Simulation summary

## AgV3Se6 in P-31m
r2SCAN+rVV10 results
magnetic moment: 4.1 μB per formula unit

## orthorhombic Cr2GeO6 in Cmmm, orthorhombic
r2SCAN meta-GGA results
remark: the magnetic order is undecided
net moment: 4.00 μB/formula unit